DFT results

| formula | space group | functional | net magnetic moment μ [Bohr magnetons per atom] |
|---|---|---|---|
| K₃(CO₃)F | R-3c, no. 167 | PBE0 | 0.00 |
| Bi<sub>2</sub>O<sub>4</sub>TeTh | P4/mmm | r2SCAN | 0.00 |
| Ba<sub>3</sub>PtTe<sub>2</sub> | Immm | r2SCAN+rVV10 | 0.00 |
| AlLaLi | Imma | r2SCAN | 0.09 |
| AlInO<sub>5</sub>Zn<sub>2</sub> | P6<sub>3</sub>mc | r2SCAN | 0.00 |
| Bi₂ScAlO₆ | R3, no. 146 | r2SCAN | 0.00 |
| HfN<sub>4</sub>SnSr<sub>2</sub> | R-3m | r2SCAN | 0.00 |
| AgSbSe<sub>4</sub>Tl<sub>2</sub> | R3m | r2SCAN+rVV10 | 0.00 |
| AuFeO<sub>6</sub>Pt<sub>2</sub> | Cmmm | r2SCAN+U | 0.00 |
| β-B<sub>2</sub>O<sub>3</sub> | Cmc2<sub>1</sub> | r2SCAN0 | 0.00 |
| HfFe6Ge6 | P6/mmm | r2SCAN | 0.00 |
| AgAuO<sub>8</sub>Se<sub>2</sub> | P1 | r2SCAN+rVV10 | 0.00 |